N12 gives ordered NbAs$_{0.4}$P$_{0.6}$ in P-6m2 a volume of 15.7 Å³ per atom.
r²SCAN+rVV10 predicts that CoNi$_{3}$Te$_{8}$ in C2/m has an electrons per atom (filled shells, Te 5p) of 4.2 and a band centre from the Fermi level (filled shells, Te 5p) of -3.60 eV.
rev-vdW-DF2 predicts that ScBr$_{2}$I in C2/m has a hole mass (harmonic mean over directions) of 0.693 m_e, a shear modulus (Hill average) of 7.71 GPa, a Young's modulus (Hill average) of 19.88 GPa and a Poisson's ratio (Hill average) of 0.289.
r2SCAN meta-GGA gives Al$_{2}$Ga$_{2}$Sb$_{2}$O$_{9}$ in Pbam (at T = 300 K) a lattice thermal conductivity of 5.0 W/(m K), an isotopically pure lattice thermal conductivity of 5.0 W/(m K), a lattice thermal conductivity in 100 nm grains of 3.2 W/(m K), a lattice thermal diffusivity of 2.0 mm²/s and an isochoric heat capacity of 2.48 MJ/(m³ K).
r²SCAN+rVV10 predicts that Bi$_{3}$Y$_{6}$Sb$_{2}$Se in C2/m has a mean Bader charge (Y) of 1.72 e, a mean Bader charge (Bi) of -1.71 e, a mean Bader charge (Sb) of -1.82 e and a mean Bader charge (Se) of -1.54 e.
r²SCAN+rVV10 gives a V$_\text{In}^{0}$ center in InAgTeSe in I2$_{1}$2$_{1}$2$_{1}$ (in the indium-rich limit) a unrelaxed formation energy of 3.99 eV.
r2SCAN meta-GGA predicts that AlGa$_{2}$BaGe in Imm2 has a plasma frequency of 4.32 eV, a rms Fermi velocity of 7.91 ×10⁵ m/s, a resistivity times mean free path of 22.7 ×10⁻¹⁶ Ω m², a lowest plasma frequency of 2.24 eV, a highest plasma frequency of 5.40 eV and a resistivity times mean free path along best axis of 15.6 ×10⁻¹⁶ Ω m².
r²SCAN+rVV10 predicts that C$_{35}$H$_{38}$O$_{5}$ in P1 has a hole mass (at 15° from b) of 9.3 m_e, a hole mass (at 13° from the normal to the ab plane) of 17 m_e and a hole mass (at 16° from the normal to the bc plane) of 41 m_e.
r²SCAN with HSE06 band edges predicts that a V$_\text{Zn}$ center in Zn$_{2}$GeSiN$_{4}$ in I-4 (Wyckoff position 2c at (0, 0.5, 0.25), chemical potentials set by the host's decomposition phases) has a formation energy with Fermi level in mid gap of 4.35 eV.
r²SCAN+SOC gives In2AlAsSb2 in P3m1 (+2% biaxial strain in the (0001) plane) a volume of 31.8 Å³ per atom.
TASK gives ZnBeScAlO5 in Pc a theoretical band gap of 4.97 eV.
r2SCAN meta-GGA predicts that WMoZr in Imma has a density of 11.14 g/cm³, a mean distance to the nearest neighbour of 2.843 Å, a lattice constant a of 5.367 Å, a lattice constant b of 5.407 Å, a lattice constant c of 7.620 Å and a mean distance from the Mo site to its 6 nearest neighbours of 2.690 Å.